Computed values

carlinite (dithallium sulfide) by HSE06 => unit cell volume (hexagonal axes, 81 atoms) 2607 Å³, volume per atom 32.19 Å³
Ba2TiPbO6 [P4/mmm] by r2SCAN => volume of the unit cell 142.5 Å³, number of atoms in the cell 10
Ge5C3 [R3m] by GFN1-xTB (tight binding) => conventional cell volume (hexagonal axes, 24 atoms) 386.0 Å³
Ca2Zr5O12 [P1] by PBE => cell volume V (19 atoms) 245.1 Å³
NaInSe2 [I-42d] by r2SCAN => unit cell volume (Z = 4) 486.2 Å³
Yb3As2 [R-3] by r2SCAN => cell volume (hexagonal axes) 1146 Å³, number of formula units Z 9
Cu3ZnO4 [P2/c] by r2SCAN => unit cell volume (16 atoms) 168.3 Å³
LaZnGa2Al4 [P4/mmm] by PBEsol => cell volume 151.7 Å³, number of atoms in the cell 8, volume per atom 18.96 Å³
NbVBr6 [P-31m] by rev-vdW-DF2 => unit cell volume (8 atoms) 223.5 Å³
AgPbSn2Br8 [P2/m] by r²SCAN+rVV10 => conventional cell volume (12 atoms) 393.4 Å³
Hf2ZrCN [R3m] by PBEsol => unit cell volume (hexagonal axes) 215.4 Å³, number of atoms in the cell 15
Fe2Ga [P6222] by r2SCAN => volume of the unit cell (9 atoms) 112.8 Å³
ordered inverse spinel dizinc titanate by B3LYP => volume of the unit cell (Z = 4) 310.8 Å³
HfTaCN [P3m1] by r2SCAN => unit cell volume 45.53 Å³, number of atoms in the cell 4, volume per atom 11.38 Å³
BaCd [Pm-3m] by RPBE => volume of the conventional unit cell (2 atoms) 82.75 Å³
LaNi2Al3 [Cmcm] by r2SCAN => unit-cell volume 404.2 Å³, number of formula units Z 4
Rb2MgMoO2(PO4)2 [P1] by r2SCAN => cell volume 930.6 Å³, number of atoms in the cell 64
Ag2HgGeS2Te2 [Fmm2] by PBEsol => cell volume 853.2 Å³, number of atoms in the cell 32, volume per atom 26.66 Å³
Ca3CdF8 [Pm-3m] by r2SCAN => unit-cell volume 159.7 Å³, number of atoms in the cell 12, volume per atom 13.31 Å³
Ag4Cd2SiGeS4Se4 [Amm2] by r2SCAN => unit cell volume (32 atoms) 777.4 Å³
SrCa2Bi2 [P-3m1] by PBEsol => volume of the unit cell 184.1 Å³, number of formula units Z 1, volume per atom 36.82 Å³
SiCH2Cl3 [P21/c] by r²SCAN+rVV10 => unit cell volume (28 atoms) 525.3 Å³
CoFe3In3HfO12 [P63mc] by r²SCAN+U => cell volume 470.0 Å³, number of formula units Z 2, volume per atom 11.75 Å³
InB3N4 [P-43m] by GFN1-xTB (tight binding) => conventional cell volume (Z = 1) 65.62 Å³, volume per atom 8.202 Å³
two-layer pseudowollastonite (monocalcium silicate) [C2/c] by r2SCAN => cell volume (Z = 12) 792.0 Å³
AlB2-type titanium diboride by r2SCAN => unit-cell volume 25.53 Å³, number of atoms in the cell 3
AgAl3 [P63/mmc] by PBEsol => conventional cell volume 142.9 Å³, number of formula units Z 2, volume per atom 17.86 Å³
AgFeIr2 [Fm-3m] by SOGGA => unit cell volume 223.5 Å³, number of formula units Z 4
IrGe2 [C2/m] by PBEsol => conventional cell volume (Z = 4) 195.1 Å³
AlInSe2 [Cm] by r2SCAN => unit-cell volume 186.8 Å³, number of formula units Z 2, volume per atom 23.35 Å³
Ba2CoMnO6 [C2/m] by r²SCAN+U => unit cell volume 270.8 Å³, number of atoms in the cell 20
Rh10SnPb [C2/m] by LDA => cell volume 344.4 Å³, number of formula units Z 2